Computed values

DFT (PBE) predicts that YMnO3 (space group P63cm) has a unit cell volume (Z = 6) of 376.8 Å³ and a volume per atom of 12.56 Å³.
DFT (r2SCAN) gives SrBiNbO5 (space group #14) a unit cell volume of 910.1 Å³, a number of formula units Z of 8 and a volume per atom of 14.22 Å³.
r²SCAN+U predicts that Na2FeSc3O7 (space group #194) has a unit cell volume of 301.3 Å³ and a number of atoms in the cell of 26.
PBEsol+SOC predicts that silicon (Si) has a unit cell volume of 160.6 Å³ and a number of atoms in the cell of 8.
r²SCAN+U gives Mg2Fe2O5 (space group #63) a unit cell volume (36 atoms) of 351.7 Å³.
PET-OMATPES (a learned potential that was trained on r²SCAN), at its own relaxed structure and not DFT's gives D8m Cr5Si3 a unit cell volume of 368.6 Å³ and a number of atoms in the cell of 32.
PET-OMat-S (machine-learned potential) gives MnFeNi6 (space group #123) a unit cell volume of 89.21 Å³ and a number of atoms in the cell of 8.
PW91 predicts that ScNbMo2Fe2 (space group Imm2) has a unit cell volume of 184.8 Å³ and a number of formula units Z of 2.